Q: What does DFT-r2SCAN give for Sc₂CuZn₅ [Cmcm]?
A: The hyperbolic window width is 0.00 eV and the mean interband ε″ (800–2500 nm) is 52.

Q: What does DFT-r2SCAN give for YNi₃Ga₂ [P6/mmm]?
A: The hyperbolic window width is 0.00 eV and the mean interband ε″ (800–2500 nm) is 31.

Q: What does DFT-r2SCAN give for Zr₂Al₅Si [Pbam]?
A: The hyperbolic window width is 0.00 eV and the mean interband ε″ (800–2500 nm) is 49.

Q: What does DFT-r2SCAN give for Y₄Pt₃Cu [Pm]?
A: The hyperbolic window width is 0.00 eV and the mean interband ε″ (800–2500 nm) is 37.

Task: estimate the DFT-r2SCAN result for Sr₃Pt₃Ga₈ [C2/m].
Answer: hyperbolic window width 0.00 eV and mean interband ε″ (800–2500 nm) 45

Task: estimate the DFT-r2SCAN result for Sr₂PtIrN₂ [Pmmm].
Answer: hyperbolic window width 1.60 eV and mean interband ε″ (800–2500 nm) 9.8

Task: estimate the DFT-r2SCAN result for YPd₃Ge₂ [P6₃/mmc].
Answer: hyperbolic window width 0.00 eV and mean interband ε″ (800–2500 nm) 37

Task: estimate the DFT-r2SCAN result for NiRu₂Al₃ [P4/mmm].
Answer: hyperbolic window width 0.00 eV and mean interband ε″ (800–2500 nm) 28

Q: What does DFT-r2SCAN give for HfNbZn₆ [P4/mmm]?
A: The hyperbolic window width is 0.00 eV and the mean interband ε″ (800–2500 nm) is 26.

Task: estimate the DFT-r2SCAN result for TbCo₂Si₂ [I4/mmm].
Answer: hyperbolic window width 0.00 eV and mean interband ε″ (800–2500 nm) 31

Task: estimate the DFT-r2SCAN result for TaNb₂Pd [P4mm].
Answer: hyperbolic window width 0.00 eV and mean interband ε″ (800–2500 nm) 50

Task: estimate the DFT-r2SCAN result for La₂AgGa₂ [C2/m].
Answer: hyperbolic window width 0.00 eV and mean interband ε″ (800–2500 nm) 35

Task: estimate the DFT-r2SCAN result for Ti₃AuO [Cmcm].
Answer: hyperbolic window width 0.00 eV and mean interband ε″ (800–2500 nm) 41

Task: estimate the DFT-r2SCAN result for HfTiNbRh [P4mm].
Answer: hyperbolic window width 0.00 eV and mean interband ε″ (800–2500 nm) 53

Q: What does DFT-r2SCAN give for CoNi [R-3m]?
A: The hyperbolic window width is 0.00 eV and the mean interband ε″ (800–2500 nm) is 31.

Q: What does DFT-r2SCAN give for Mg₄Pt₂In₃ [C2/m]?
A: The hyperbolic window width is 0.00 eV and the mean interband ε″ (800–2500 nm) is 47.

Q: What does DFT-r2SCAN give for YbCu [Pnma]?
A: The hyperbolic window width is 0.00 eV and the mean interband ε″ (800–2500 nm) is 49.

Task: estimate the DFT-r2SCAN result for Au₂Sb [C2/m].
Answer: hyperbolic window width 0.00 eV and mean interband ε″ (800–2500 nm) 61

Q: What does DFT-r2SCAN give for Ta₂Au [Fmmm]?
A: The hyperbolic window width is 0.00 eV and the mean interband ε″ (800–2500 nm) is 35.

Q: What does DFT-r2SCAN give for Mg₄CuIn [C2/c]?
A: The hyperbolic window width is 0.00 eV and the mean interband ε″ (800–2500 nm) is 65.

Q: What does DFT-r2SCAN give for platinum monogermanide [C2/m]?
A: The hyperbolic window width is 0.00 eV and the mean interband ε″ (800–2500 nm) is 36.

Q: What does DFT-r2SCAN give for CuAu3Ge [P21/m]?
A: The hyperbolic window width is 0.00 eV and the mean interband ε″ (800–2500 nm) is 46.

Q: What does DFT-r2SCAN give for SrPdSn [C2/m]?
A: The hyperbolic window width is 0.00 eV and the mean interband ε″ (800–2500 nm) is 26.

Task: estimate the DFT-r2SCAN result for LaPtSn₃ [P2₁/m].
Answer: hyperbolic window width 0.00 eV and mean interband ε″ (800–2500 nm) 34